Computed values

formula & space group & functional & total spin magnetization with SOC [μB per formula unit] \\
\hline
K₆AgSn₂ & R3̄m, #166 & r2SCAN & 0.36 \\
Sc5Si2Te & I4/mcm & r2SCAN & 3.17 \\
Cu₅IrCl₁₂ & C2/m, #12 & r2SCAN+U+rVV10 & 3.98 \\
K₂ZnNp₃O₁₂ & C2/m, #12 & r2SCAN & 0.95 \\
K₄U₃O₁₀ & Cmmm, #65 & r2SCAN+U & 0.94 \\
Pd12Au3Zn & P4/mmm & r2SCAN & 0.00 \\
Ba₇Tl₃O₂ & Cmmm, #65 & r2SCAN & 0.00 \\
SrCa3Au & Pm-3m & r2SCAN & 0.07 \\
Zr6PtIn & Pm-3 & r2SCAN & 0.92 \\
Ta4Fe3 & I4/mmm & r2SCAN & 4.05 \\
Pb7Fe7F34 & P-1 & r2SCAN+U & 6.00 \\
Sr₃AtO₇ & Cm, #8 & r2SCAN & 1.00 \\